First-principles data

- AcSbF8 (P21/m): r²SCAN shifted to the HSE06 gap direct absorption onset at α = 1 μm⁻¹ 6.39 eV, calculated onset energy in excess of the band gap Eg 0.22 eV, direct absorption onset at α = 10 μm⁻¹ 8.63 eV, 589 nm absorption coefficient due to k-conserving transitions 0.00 per μm, maximum theoretical PV efficiency for a 0.5-micrometer-thick absorber (direct absorption only) 0.0 %
- SnGaV2 (I4/mcm): r²SCAN magnetic moment 0.00 μB/atom
- GeSe2O6 (Pa-3), aluminum substituting for germanium: DD-RSH-CAM (0/+) level relative to the valence band maximum 1.44 eV, (0/+) level's depth below the conduction band minimum 5.51 eV, (−/0) level relative to the valence band maximum 1.74 eV, (−/0) level's depth below the conduction band minimum 5.21 eV
- trirutile Ta2ZnO6: TASK calculated energy gap 4.01 eV; vs lab value: Ta2ZnO6 (Pbcn): band gap 4.36 eV
- TiZr2Mg (P4/mmm): r²SCAN L* 83, color coordinate a* 0.00, color parameter b* 0.00, chroma (C*ab) 0.00
- SnCrBiO6 (P42nm): r²SCAN+U Cr–O nearest-neighbor distance 1.99 angstrom, Sn–O nearest-neighbor distance 2.05 angstrom, Bi–O nearest-neighbor distance 2.10 angstrom
- Cr2AgScO8 (I-4m2), under 8 GPa: mBJ reciprocal of the direction-averaged inverse hole effective mass 2.131 m_e
- antimonselite (Sb2Se3): r²SCAN+rVV10 electron effective mass mn* (density of states) 0.18 m_e, Nc at 300 K 1.9e+18 cm^-3, energy separation between the two lowest conduction bands 0.40 eV, mh* 0.74 m_e, density-of-states mass md* for holes 0.83 m_e, Nv at 300 K 1.9e+19 cm^-3
- C28H20CoN8O12 (C2): r²SCAN+rVV10 volume 10.2 A^3/atom
- ZnV4C2P (P-6m2): r²SCAN calculated energy gap 0.00 eV
- rhombohedral Bi2Te3: HSE06 calculated minimum direct energy gap 0.86 eV; vs lab value: smallest direct gap 0.18 eV
- alpha-V2Zn2O7: SOGGA (remark: doubtful: it includes the strain energy of another functional's geometry) formation energy from the elements -2.03 eV/atom
- FeAcN2 (P3121): r²SCAN+SOC MAE density -0.31 MJ/m³, magnetic anisotropy energy (MAE) -0.12 meV per magnetic atom
- URb2I4Br2 (C2/m): r²SCAN+U electron effective mass mn* (density of states) 9.7 m_e, Nc at 300 K 7.6e+20 cm^-3, CB1–CB2 separation within the CBM spin channel 0.02 eV, mh* 4.6 m_e, density-of-states mass md* for holes 3.2 m_e, Nv at 300 K 1.5e+20 cm^-3
- ScMo5 (C2/m): PBEsol density of states within about 0.2 eV of the Fermi energy 0.677 states/eV per atom
- Y3Ba (P4/mmm): BEEF-vdW calculated energy gap 0.00 eV
- Mn3GdRa4O12 (R-3m): r²SCAN+U formation energy from the elements -2.63 eV/atom
- Zr2MoFe3 (R-3m): r²SCAN density of electronic states at εF 0.76 per eV per atom
- In2BaSe2S2 (Cccm), temperature: 600 K: r²SCAN+rVV10 a-axis phonon thermal conductivity κph 1.7 W/(m K), κL along b 1.0 W/(m K), c-axis lattice thermal conductivity 1.0 W/(m K)
- DyNaSe2 (R-3m), (10-11) slab, terminated by a half-occupied layer of Na, with Se beneath: r²SCAN+rVV10 shift of the outer Na atoms toward the vacuum, relative to the slab midplane -0.24 angstrom
- Ag2GeO3 (Aem2): r²SCAN theoretical density 6.16 g cm⁻³
- Ir2Ba3O9 (R-3c): r²SCAN shear modulus G 32 GPa, Young's modulus 85 GPa
- Cd17Ge2Te17 (Pmm2): r²SCAN+rVV10 formation energy from the elements -0.45 eV/atom
- Ga12MnLa4 (Im-3m): r²SCAN Bader volume averaged over La sites 22.0 Å3, Bader volume averaged over Mn sites 16.7 Å3, Bader volume averaged over Ga sites 21.0 Å3
- ZnCu3Mg2 (P4332): r²SCAN volume 14.4 A^3/atom
- Al3GaN4 (Pm), single Al ↔ Ga site swap, charge: 0: r²SCAN close anti-site pair energy -0.04 eV
- Al4NiDy (Cmcm): r²SCAN ⟨ε2^inter⟩ (800–2500 nm) 37
- Ga2ZnAg2S5 (Cm), biaxial ε∥ = -1%, (001) plane: HSE06 calculated energy gap 1.72 eV
- PtS2 (P-3m1): HSE06+D3 calculated minimum direct energy gap 1.42 eV, theoretical density 8.42 g cm⁻³, energy above the convex hull of competing phases -47 meV/atom; vs lab value: density 7.66 g/cm³ (298 K)
- GeAsS (Pnna), chlorine substituting for sulfur, at the allowed chemical potentials that minimize its formation energy: r²SCAN+rVV10 with HSE06 band edges (remark: further charges may be stable) E_form at the VBM (q = +1) -0.29 eV, E_form at the VBM (q = 0) 1.35 eV, E_form at the VBM (q = -1) 2.97 eV
- YSb4Te7 (P-3m1), neutral H interstitial, 36-atom cell, from the pure elements: r²SCAN+D3(BJ) formation enthalpy -0.01 eV
- Cd2SrBaO2S2 (P3m1): r²SCAN+D3(BJ) min. optical phonon freq. at Γ (imag. as negative) 51.22 cm⁻¹, mean high-frequency relative permittivity 4.527, mean long-wavelength refractive index 2.128, ne − no -0.143